Q: What does r2SCAN+rVV10 give for GeAs2O7 in P1?
A: The bulk elastic modulus is 77 GPa.

Task: estimate the DFT (r2SCAN) result for Ca<sub>3</sub>YGa<sub>4</sub> in P4/mmm.
Answer: bulk elastic modulus 47 GPa

Task: estimate the rVV10 result for YTeH in C2/m.
Answer: bulk elastic modulus 10 GPa

Q: What does hybrid DFT (HSE06) give for VRhGe in F-43m?
A: The bulk elastic modulus is 194 GPa.

Task: estimate the DFT-PBEsol result for Cu7MgGe8O24 in P2/m.
Answer: bulk elastic modulus 31 GPa

Q: What does DFT (r2SCAN) give for NiAu2Zn3 in P4/mmm?
A: The bulk elastic modulus is 145 GPa.

Q: What does DFT (r2SCAN) give for Mn<sub>3</sub>Ni<sub>4</sub>Ga in P4/mmm?
A: The bulk elastic modulus is 155 GPa.

Task: estimate the DFT (r2SCAN) result for MoO2-type TcO<sub>2</sub>.
Answer: bulk elastic modulus 207 GPa

Task: estimate the DFT (r2SCAN) result for Ti<sub>4</sub>C<sub>3</sub>As in P6<sub>3</sub>/mmc.
Answer: bulk elastic modulus 214 GPa

Task: estimate the DFT (r2SCAN) result for GeSeS in P2<sub>1</sub>/c.
Answer: bulk elastic modulus 12 GPa

Task: estimate the DFT (r2SCAN) result for MgMnTiS<sub>4</sub> in Imma.
Answer: bulk elastic modulus 74 GPa

Q: What does MACE-MPA-0 (machine-learned potential) give for LaAgOSe in P4/nmm?
A: The bulk elastic modulus is 68 GPa.

Q: What does DFT (r2SCAN) give for SrPt2In in R-3m?
A: The bulk elastic modulus is 65 GPa.

Task: estimate the DFT-PBEsol result for Mn<sub>2</sub>AlC in P6<sub>3</sub>/mmc.
Answer: bulk elastic modulus 178 GPa

Q: What does PET-MAD-S 1.6 (machine-learned potential) give for HfWSi<sub>2</sub>C<sub>4</sub> in P3m1 (remark: doubtful: the cell is unstable against strain in DFT)?
A: The bulk elastic modulus is 198 GPa.

Q: What does DFT (r2SCAN) give for SrCaNF in R3m?
A: The bulk elastic modulus is 66 GPa.